DFT results

Zn3SeS2 in Cc, no. 9, Se_Zn, 4a position with (x, y, z) = (0.02, 0.41, 0.01)
functional: HSE06
transition level above valence band (+2/+1): 0.25 eV
transition level below conduction band (+2/+1): 2.73 eV
transition level above valence band (+1/0): 0.82 eV
transition level below conduction band (+1/0): 2.16 eV
transition level above valence band (0/-1): 2.07 eV
transition level below conduction band (0/-1): 0.91 eV

monoclinic HfO2, La_Hf-F_i complex
functional: HSE06
remark: the host may rearrange around La_Hf–F_i(+1); a lower state of La_Hf–F_i(+1) may be missing; the host may rearrange around La_Hf–F_i(0)
transition level above valence band (+1/0): 0.44 eV
transition level below conduction band (+1/0): 5.25 eV

ordered Mg0.2Zn0.8O in P3m1, no. 156, Va_Zn, 1a position with (x, y, z) = (0, 0, 0.4)
functional: HSE06
transition level above valence band (0/-1): 0.45 eV
transition level below conduction band (0/-1): 2.27 eV
transition level above valence band (-1/-2): 1.18 eV
transition level below conduction band (-1/-2): 1.55 eV

cubic BAs in F-43m, As on B's site next to Si on B's site
functional: HSE06
transition level above valence band (+3/+2): 0.42 eV
transition level below conduction band (+3/+2): 1.41 eV
transition level above valence band (+2/+1): 0.85 eV
transition level below conduction band (+2/+1): 0.98 eV
transition level above valence band (+1/0): 1.43 eV
transition level below conduction band (+1/0): 0.40 eV

GeS2 in I-42d, no. 122, Va_S
functional: HSE06
transition level above valence band (+2/0): 0.92 eV
transition level below conduction band (+2/0): 2.78 eV
transition level above valence band (0/-1): 2.41 eV
transition level below conduction band (0/-1): 1.29 eV
transition level above valence band (-1/-2): 2.59 eV
transition level below conduction band (-1/-2): 1.11 eV

Be2Si2As3P in C2, no. 5, Va_As, direct coordinates 0.25 0.26 0.77, Wyckoff symbol 4c
functional: HSE06
transition level above valence band (+1/0): 0.78 eV
transition level below conduction band (+1/0): 0.82 eV
transition level above valence band (0/-1): 1.33 eV
transition level below conduction band (0/-1): 0.27 eV

melt-quenched amorphous La40O60, Ga_La, site average
functional: HSE06
remark: this method failed its lab check; a learned potential made the glass; the carrier often lies away from the defect
transition level above valence band (+1/0): 0.78 eV
transition level below conduction band (+1/0): 4.00 eV

Cs2C2O4 in P21/c, no. 14, F_O, on the 4e position, fractional coordinates 0.5, 0.15, 0.77
functional: r2SCAN with HSE06 band edges
remark: further charges may be stable
transition level above valence band (+1/0): 2.63 eV
transition level below conduction band (+1/0): 3.28 eV
transition level above valence band (0/-1): 3.70 eV
transition level below conduction band (0/-1): 2.22 eV